Calculated properties

PBEsol predicts that SnZnMn₆ (#187) (remark: not the ground state) has a unit cell volume (Z = 1) of 97.69 Å³.
r2SCAN predicts that NaCl-type zinc telluride has a volume of the unit cell of 187.5 Å³ and a number of atoms in the cell of 8.
r2SCAN+U gives ZnCoTe2O6 (P21) a volume of the conventional unit cell of 291.8 Å³, a number of atoms in the cell of 20 and a volume per atom of 14.59 Å³.
LDA predicts that fcc elemental antimony has a unit cell volume of 102.5 Å³ and a number of atoms in the cell of 4.
vdW-DF-C09 predicts that Bi₂LaHg₂Ag (#164) has a conventional cell volume (Z = 1) of 151.3 Å³.
PET-OMat-S (machine-learned potential) gives Sn₄Cu₂Au (#166) a conventional cell volume (hexagonal axes) of 461.1 Å³ and a number of formula units Z of 3.
HSE06 gives Co₄ScY₃Mg₆ (#8) a volume of the unit cell of 582.2 Å³, a number of atoms in the cell of 28 and a volume per atom of 20.79 Å³.
PET-OMat-S (machine-learned potential) gives WMoO6 (Cmm2) a conventional cell volume of 459.6 Å³, a number of formula units Z of 4 and a volume per atom of 14.36 Å³.
r2SCAN+rVV10 predicts that C18H30CdN4O6S2 (P-1) has a unit cell volume of 538.0 Å³ and a number of formula units Z of 1.
PBEsol gives NaScZr2O6 (Pmm2) a unit cell volume of 138.0 Å³ and a number of formula units Z of 1.
HSE06+D3 gives AgRuO₅P (#19) a unit cell volume (32 atoms) of 369.3 Å³ and a volume per atom of 11.54 Å³.
PBE predicts that Hf₂AsO₂Cl (#4) has a unit-cell volume of 194.4 Å³, a number of formula units Z of 2 and a volume per atom of 16.20 Å³.
optB88-vdW predicts that potassium bismuth disulfide (#166) has a volume of the unit cell (hexagonal axes) of 334.3 Å³ and a number of formula units Z of 3.
r2SCAN+rVV10 gives CuCoAuSe3 (Pca21) a cell volume V (Z = 12) of 1259 Å³.
r2SCAN predicts that lead monosulfide (#11) has a cell volume (Z = 10) of 1133 Å³.
PBEsol predicts that NbVO5 (P4/nmm) has a volume of the conventional unit cell of 185.7 Å³ and a number of formula units Z of 2.
MACE-MPA-0 (machine-learned potential) predicts that SbAlBP3 (Imm2) (remark: doubtful: it relaxed to a cell whose proportions differ from the given one's by over 8%) has a unit cell volume of 244.0 Å³ and a number of formula units Z of 2.
r2SCAN predicts that digallium trisulfide (#8) has a volume of the conventional unit cell of 481.2 Å³, a number of atoms in the cell of 20 and a volume per atom of 24.06 Å³.
MACE-MPA-0 (machine-learned potential) predicts that Al₂CuRh₃ (#156) has a unit cell volume (6 atoms) of 83.44 Å³.
r2SCAN gives OsTaGe (#216) a cell volume V of 216.2 Å³, a number of formula units Z of 4 and a volume per atom of 18.02 Å³.
LDA gives NaCl-type magnesium telluride a volume of the conventional unit cell of 207.0 Å³ and a number of atoms in the cell of 8.
r2SCAN+SOC gives RbPSSe₂ (#71) a unit cell volume (20 atoms) of 619.1 Å³ and a volume per atom of 30.95 Å³.
LDA predicts that Sc₂AgNaTe₃Se (#123) has a volume of the unit cell (Z = 1) of 190.1 Å³.
r2SCAN predicts that Mo₂ZnLi₂N₄ (#166) has a conventional cell volume (hexagonal axes) of 295.4 Å³ and a number of formula units Z of 3.